First-principles data

alpha-BaZrP2O8 [C2/m] | PBEsol | conventional cell volume (24 atoms): 357.9 Å³ | volume per atom: 14.91 Å³
strontium iodide [Pnma] | r²SCAN+rVV10 | conventional cell volume: 458.0 Å³ | number of formula units Z: 4
NiAs-type CrTe [P63/mmc] | r2SCAN | conventional cell volume (Z = 2): 94.96 Å³ | volume per atom: 23.74 Å³
Ta3Fe [Fm-3m] | PET-OMat-S (machine-learned potential) | conventional cell volume: 258.6 Å³ | number of formula units Z: 4 | volume per atom: 16.16 Å³
CdGe$_4$Se$_5$ [I4/mmm] | optPBE-vdW | conventional cell volume (Z = 2): 469.7 Å³
FeCo$_2$Ni$_4$Au [Pmm2] | MACE-MPA-0 (machine-learned potential) | conventional cell volume: 96.26 Å³ | number of atoms in the cell: 8 | volume per atom: 12.03 Å³
CoMn$_2$Ti$_3$(PO$_4$)$_6$ [R3] | r²SCAN+U | conventional cell volume (hexagonal axes, Z = 3): 1336 Å³
L12 TiPd$_3$ | MACE-MPA-0 (machine-learned potential) | conventional cell volume (4 atoms): 60.50 Å³
AuCuSn$_2$ [P$\bar{3}$m1] | r2SCAN | conventional cell volume: 82.57 Å³ | number of atoms in the cell: 4 | volume per atom: 20.64 Å³
Zr2TaIn [P4/mmm] | PET-OMat-S (machine-learned potential) | conventional cell volume (4 atoms): 85.94 Å³
Fe5Pt2Pd2Ni [P4mm] | r2SCAN | conventional cell volume (10 atoms): 133.1 Å³
Ca$_2$SeH$_2$ [I4/mmm] | HSE06 | conventional cell volume (Z = 2): 168.6 Å³